First-principles data

Calculations on ZrAlAs (No. 129) with DFT (r2SCAN) yield a unit cell volume (6 atoms) of 113.4 Å³.
With DFT (r2SCAN), we obtain for ScAlCO (No. 166) a unit cell volume (hexagonal axes, Z = 6) of 279.5 Å³ and a volume per atom of 11.65 Å³.
With DFT-PBEsol, we obtain for VNi2Si2 (No. 139) a unit cell volume of 121.3 Å³ and a number of atoms in the cell of 10.
With r2SCAN+SOC, we obtain for Sr2Au2ZnSi5 (Amm2) a unit cell volume (20 atoms) of 392.5 Å³.
Calculations on SrZnGe (P-6m2) with DFT (r2SCAN) yield a unit cell volume of 73.98 Å³, a number of atoms in the cell of 3 and a volume per atom of 24.66 Å³.
Calculations on Ta6MoW4Ru (Imm2) with DFT-PBEsol yield a unit cell volume of 391.1 Å³ and a number of atoms in the cell of 24.
Calculations on Cs4Cd2SeS3 (No. 8) with DFT-PBEsol yield a unit cell volume (20 atoms) of 693.0 Å³ and a volume per atom of 34.65 Å³.
With r2SCAN+rVV10, we obtain for KYCuS3 (No. 11) a unit cell volume (Z = 2) of 292.6 Å³ and a volume per atom of 24.38 Å³.
Calculations on YCuOTe (No. 129) with SevenNet-0 (machine-learned potential) yield a unit cell volume of 151.8 Å³, a number of formula units Z of 2 and a volume per atom of 18.97 Å³.
Calculations on Cu with rSCAN yield a unit cell volume of 46.05 Å³, a number of atoms in the cell of 4 and a volume per atom of 11.51 Å³.
Calculations on Mn2Sn (C2/m) with DFT (r2SCAN) yield a unit cell volume (Z = 2) of 105.8 Å³.
With rVV10, we obtain for Ge3S2Se4 (No. 164) a unit cell volume (Z = 1) of 203.9 Å³.
Calculations on SnS2 (Fd-3m) with DFT-PBEsol yield a unit cell volume (Z = 16) of 1110 Å³.
Calculations on CdHgZn2Se4 (Amm2) with PET-OMat-S (machine-learned potential) yield a unit cell volume of 429.1 Å³ and a number of atoms in the cell of 16.
Calculations on Sc2TiN (No. 71) with DFT-PBEsol yield a unit cell volume of 131.8 Å³, a number of formula units Z of 2 and a volume per atom of 16.47 Å³.
With DFT-PBEsol, we obtain for Mg2Sc2Cu (No. 139) a unit cell volume (Z = 2) of 202.5 Å³.